Calculated properties

Compound	Space group	System	Method	Remark	Polycrystalline transverse sound velocity [km/s]	Debye characteristic temperature from elastic data [K]
chromium iron fluoride CrFeF6	R-3	-	CHGNet 0.3.0 (machine-learned potential)	not the ground state	2.816	392.3
magnesium cadmium zinc telluride MgCd2ZnTe4	Pmm2	-	DFT (PBEsol)	-	1.698	178.2
ZrMnPd6 intermetallic	P4/mmm	constrained to the TaMnPd6 lattice	r2SCAN meta-GGA	-	2.607	352.9
SrCu2GeS3Se	P1	-	DFT (PBEsol)	-	2.037	245.6